Zr2CrHf2Mn (Cmcm)
functional: PET-OMat-S (machine-learned potential)
cell volume: 450.0 Å³
number of formula units Z: 4

LuSc2AlN4 (I-4m2)
functional: r2SCAN
cell volume V (16 atoms): 181.3 Å³
volume per atom: 11.33 Å³